Mn2CoGe (manganese cobalt germanide) [P4/mmm, #123] | r²SCAN | Fermi-level density of states 0.29 per eV per atom
Y2Ni5Pt5 intermetallic [Pmmm, #47] | r²SCAN | Fermi-level density of states 0.66 per eV per atom
Mg14GaSi (magnesium gallium silicide) [P-6m2, #187] | r²SCAN | Fermi-level density of states 0.40 per eV per atom
CeIrAlH2 (cerium iridium aluminum hydride) [P6_3/mmc, #194] | r²SCAN | Fermi-level density of states 0.42 per eV per atom
Sr8GaRh3O16 (strontium gallium rhodium oxide) [I-42m, #121] | r²SCAN | Fermi-level density of states 0.38 per eV per atom
Pd5BiSe2 (palladium bismuth selenide) [I4/mmm, #139] | r2SCAN+rVV10 | Fermi-level density of states 0.48 per eV per atom
La12Ru2Pt5 intermetallic [C2/m, #12] | r²SCAN | Fermi-level density of states 0.86 per eV per atom
Sc2Cu2Ge3 [Cmcm] | r²SCAN | Fermi-level density of states 0.26 per eV per atom
Sc2MnAg intermetallic [P4/mmm, #123] | r²SCAN | Fermi-level density of states 0.88 per eV per atom
FrCm2Cl8 [Cmmm, #65] | r2SCAN+rVV10 | Fermi-level density of states 0.042 per eV per atom
TiPd5 intermetallic [Cmmm, #65] | r²SCAN | Fermi-level density of states 0.47 per eV per atom
AgF (silver fluoride) [Pmmn, #59] | r²SCAN | Fermi-level density of states 0.067 per eV per atom
Rh4Ir4Pt5 intermetallic [I4/m, #87] | r²SCAN | Fermi-level density of states 1.24 per eV per atom
Cu2Au8Zn intermetallic [C2/m, #12] | r²SCAN | Fermi-level density of states 0.30 per eV per atom
LaPtAl [Pbcm] | r²SCAN | Fermi-level density of states 0.62 per eV per atom
LaNb2Ga4 intermetallic [I4/mmm, #139] | r²SCAN | Fermi-level density of states 0.58 per eV per atom
AgBiSe3 (silver bismuth selenide) [Cmcm, #63] | r2SCAN+rVV10 | Fermi-level density of states 0.070 per eV per atom
Hf8Fe2Pt intermetallic [C2/m, #12] | r²SCAN | Fermi-level density of states 0.74 per eV per atom
BaMg3Rh2 [Cmcm] | r²SCAN | Fermi-level density of states 0.35 per eV per atom
ordered In0.2Ga0.6Al0.2 [C2/m, #12] | r²SCAN | Fermi-level density of states 0.31 per eV per atom
DyCu2In [Fm-3m] | r²SCAN | Fermi-level density of states 0.32 per eV per atom
Ag8Au2Zn3 intermetallic [P-1, #2] | r²SCAN | Fermi-level density of states 0.28 per eV per atom
Ca2Ag5Ga2 intermetallic [P4/mmm, #123] | r²SCAN | Fermi-level density of states 0.45 per eV per atom
LaIrP (lanthanum iridium phosphide) [I4_1md, #109] | r²SCAN | Fermi-level density of states 0.53 per eV per atom
Mn2Pd3Au4 intermetallic [C2/m, #12] | r²SCAN | Fermi-level density of states 0.30 per eV per atom
ZrPd2Zn3 intermetallic [P6/mmm, #191] | r²SCAN | Fermi-level density of states 0.60 per eV per atom
Pd4In [C2/m] | r²SCAN | Fermi-level density of states 0.36 per eV per atom
LaCoSb2 (lanthanum cobalt antimonide) [I4/mmm, #139] | r²SCAN | Fermi-level density of states 0.37 per eV per atom
AcPdPtO6 (actinium palladium platinum oxide) [P-31c, #163] | r²SCAN | Fermi-level density of states 0.56 per eV per atom
La7CoPt4 intermetallic [Cm, #8] | r²SCAN | Fermi-level density of states 0.71 per eV per atom
CSiTi3 [Cmcm, #63] | r²SCAN | Fermi-level density of states 0.61 per eV per atom
Ta3Mo intermetallic [P2_1/m, #11] | r²SCAN | Fermi-level density of states 0.86 per eV per atom